Calculated properties

Crystal; Space group; Method; Result
MnCo3; Pm-3m; DFT (PBEsol); "unit cell volume 40.64 Å³; number of atoms in the cell 4; volume per atom 10.16 Å³"
wurtzite cadmium(II) selenide; P6_3mc, no. 186; DFT (PBEsol); "cell volume V 112.1 Å³; number of atoms in the cell 4; volume per atom 28.02 Å³"
FrLaO2; P63/mmc; r2SCAN meta-GGA; "unit-cell volume 175.0 Å³; number of formula units Z 2"
WHfN2; P-6, no. 174; DFT (PBE); "unit cell volume 140.0 Å³; number of formula units Z 3"
CoNb2; I4/mcm, no. 140; r2SCAN meta-GGA; cell volume V (12 atoms) 184.7 Å³
Ir3Se8; R-3, no. 148; DFT (PBEsol); "conventional cell volume (hexagonal axes) 633.4 Å³; number of atoms in the cell 33; volume per atom 19.20 Å³"
In3P2N; P3m1, no. 156; PET-OMAD-S (machine-learned potential); "unit-cell volume 131.5 Å³; number of atoms in the cell 6; volume per atom 21.92 Å³"
B2NSb; P-6m2; optB88-vdW; "unit cell volume 64.77 Å³; number of atoms in the cell 4; volume per atom 16.19 Å³"